DFT results

CoSi2/Si (110) interface, with segregated Er
functional: r2SCAN
interfacial energy: 0.62 J/m^2

Zn2ZrGeN4 in No. 14
functional: r2SCAN
atomic volume: 12.8 Å³ per atom